Calculated properties

1. tetragonal NbPO$_{5}$ (P4$_{2}$/m, no. 84): a fit to the RPA's screening (on r²SCAN's bands) range-separation parameter 1.42 Å⁻¹